Simulation summary

| Formula | Space group | Functional | Electronic heat capacity coefficient γ [mJ/(mol K²)] |
|---|---|---|---|
| CoPd₄Sn₅ | P4/mmm | PBEsol+DMFT | 12.72 |